Computed values

With r2SCAN+rVV10 shifted to the HSE06 gap, we obtain for monoclinic CeCl₈Pb₂ [C2/m] a n (E ∥ b, λ = 589 nm) of 2.11, a refractive index (589 nm, 41° from c) of 2.14 and a n(589 nm) at 23° from the a axis of 2.28.
Calculations on Mn$_5$B$_2$As [#140] with DFT-r2SCAN yield a V$_{zz}$(B) of 0.37 ×10²¹ V/m², a η of the EFG at B of 0.06, a modulus of the boron nuclear quadrupole coupling e²Qq/h of 0.367 MHz, a highest zero-field quadrupole resonance frequency of the B nuclei of 0.184 MHz, a V$_{zz}$(As) of 5.92 ×10²¹ V/m² and a η of the EFG at As of 0.00.
With r2SCAN+rVV10, we obtain for LaTe$_3$ (2L) (remark: this method failed a lab check: work of separation) an interlayer separation energy of 0.349 J m⁻².
Calculations on the $\mathrm{O_{N}}$-$\mathrm{S_{N}}$ associate in AlN (aluminum nitride) with PBE0 yield a metastable (+/2+) CTL above the VBM of 4.68 eV and a metastable (0/+) CTL above the VBM of 4.67 eV.